Simulation summary

* Ta7Co (Im-3m), on the lattice of V7Co: hybrid DFT (HSE06) density of states within about 0.2 eV of the Fermi level 0.506 states/eV per atom, spin polarisation near the Fermi level 11.20 %, largest spin moment on one atom 1.248 μB
* Cs$_{3}$TeO$_{4}$F (P$\bar{4}$3m, No. 215): SevenNet-0 (machine-learned potential) volume 27.7 Å³/atom
* Cu4CdZnSn2S8 (P-42m), Fe on Sn's site, site 1d at 0.5 0.5 0, in the growth that favours it most: r2SCAN with HSE06 band edges (remark: further charges may be stable) formation energy with Fermi level in mid gap 0.69 eV
* Na2MgSiO4 (Pc): hybrid DFT (HSE06) theoretical band gap 5.66 eV
* CuAlTeS (Cc, No. 9): hybrid DFT (HSE06) theoretical band gap 2.51 eV
* Hf$_{5}$SnGe$_{2}$ (I4/mcm, No. 140): DFT (r2SCAN) formation energy -0.61 eV/atom
* C$_{8}$H$_{10}$N$_{2}$ (P2$_{1}$/c, No. 14): r2SCAN+D3(BJ) hole mass (harmonic mean over directions) 1.645 m_e
* ordered Sc$_{0.25}$Al$_{0.75}$N (Cm, No. 8), point defect $\mathrm{N_{i}}$: r2SCAN with HSE06 band edges emission width at 300 K (hole capture at charge -1) 0.66 eV
* GaSiO$_{3}$ (P$\bar{3}$1m, No. 162): DFT (r2SCAN) electron effective mass 0.43 m_e
* W5Rh6Pt (Immm): DFT (r2SCAN) formation energy -0.18 eV/atom
* Sr$_{3}$Ga$_{4}$ (Immm, No. 71): DFT (r2SCAN) nearest neighbours (Ga–Ga) 2.51 Å, nearest neighbours (Sr–Ga) 3.30 Å
* HfPd$_{5}$Ge (P4/mmm, No. 123): DFT (r2SCAN) quadrupole coupling size (Ge) 6.11 MHz, highest NQR line (Ge) 1.02 MHz